Calculated properties

| formula | space group | method | remark | total magnetic moment per formula unit [μB] |
|---|---|---|---|---|
| Fe2PtNi9 | Cmmm | r²SCAN | another spin order may be lower | 12.85 |